Simulation summary

crystal, theory, remark, sum of electronic and vibrational thermal conductivities at 300 K [W/(m·K)], electronic part of the thermal conductivity (κ_el) at 300 K [W/(m·K)], vibrational thermal conductivity at 300 K [W/(m·K)]
a-ZrN (atomic ratio Zr:N = 63:37), r2SCAN, a learned potential made the glass; some cells are partly ordered; this method failed its lab check, 3.35, 2.74, 0.60